First-principles data

With r2SCAN+rVV10, we obtain for Na3Zn2Bi3 (Cmcm) a unit-cell volume of 865.6 Å³ and a number of atoms in the cell of 32.
Calculations on wolframite-type ScNbO4 with GGA-PBEsol yield a cell volume V (12 atoms) of 138.4 Å³ and a volume per atom of 11.53 Å³.
With r²SCAN, we obtain for In2AlPAs2 (Imm2) a unit cell volume of 305.8 Å³, a number of formula units Z of 2 and a volume per atom of 25.48 Å³.
With r2SCAN+rVV10, we obtain for antiperovskite Pr3InN (Pm-3m) a unit cell volume of 129.7 Å³, a number of atoms in the cell of 5 and a volume per atom of 25.93 Å³.
With MACE-MPA-0 (machine-learned potential), we obtain for Mn2Fe2Pt3 (Imm2) a cell volume V (Z = 2) of 192.8 Å³.
Calculations on CsFeSi2O6 (P1) with r2SCAN+U yield a volume of the unit cell (80 atoms) of 1330 Å³.
Calculations on Ca3MgFe2(CO3)6 (P-1) with r2SCAN+U yield a cell volume V (Z = 1) of 325.8 Å³.
Calculations on K2PdPuO6 (I4/mmm) with r²SCAN yield a volume of the unit cell (20 atoms) of 303.2 Å³.
Calculations on vacancy-ordered double perovskite Cs2PbCl6 (Fm-3m) with PET-OMAD-S (machine-learned potential) yield a cell volume of 1135 Å³ and a number of formula units Z of 4.
Calculations on Al8NAs4Sb3 (R3m) with GGA-PBEsol yield a conventional cell volume (hexagonal axes) of 1131 Å³, a number of formula units Z of 3 and a volume per atom of 23.56 Å³.
Calculations on Rb3Ta3O6(BO3)2 (P-62m) with r²SCAN yield a cell volume V (Z = 1) of 267.6 Å³ and a volume per atom of 13.38 Å³.
Calculations on Ti3Nb2Au (P4/mmm) with GGA-PBEsol yield a unit cell volume of 99.86 Å³, a number of atoms in the cell of 6 and a volume per atom of 16.64 Å³.
With MACE-MPA-0 (machine-learned potential), we obtain for InAlP2 (P3m1) a cell volume of 94.23 Å³ and a number of atoms in the cell of 4.
Calculations on BaAg2GeSe4 (I222) with r2SCAN+rVV10 yield a volume of the unit cell (16 atoms) of 421.8 Å³.
Calculations on GaSbO4 (C2/m) with r²SCAN yield a unit-cell volume of 297.5 Å³ and a number of formula units Z of 4.
Calculations on ZrCuSn (P63mc) with r²SCAN yield a cell volume of 112.7 Å³ and a number of formula units Z of 2.
With GGA-PBEsol, we obtain for Ta3NbPt5 (Imm2) a volume of the conventional unit cell of 288.1 Å³, a number of atoms in the cell of 18 and a volume per atom of 16.01 Å³.
With DFT-LDA, we obtain for Sr4HfPbO8 (P2/m) a cell volume V (14 atoms) of 205.2 Å³.
Calculations on NbW2B6 (R-3m) with GGA-PBEsol yield a cell volume V (hexagonal axes) of 238.7 Å³, a number of atoms in the cell of 27 and a volume per atom of 8.842 Å³.
Calculations on Ta2VO6 (P42/mnm) with r²SCAN yield a volume of the unit cell (18 atoms) of 207.4 Å³.
With GGA-PBEsol, we obtain for Sn5Si (P-62m) a unit cell volume (Z = 1) of 146.7 Å³.
With r²SCAN, we obtain for Ni6AuZn2 (C2/m) a cell volume V of 212.2 Å³, a number of formula units Z of 2 and a volume per atom of 11.79 Å³.
Calculations on BaSrNb4N8 (P-31m) with r²SCAN yield a volume of the unit cell of 238.1 Å³ and a number of formula units Z of 1.
Calculations on BaMnIrAs2 (I-4m2) with vdW-DF-C09 yield a conventional cell volume (10 atoms) of 205.7 Å³.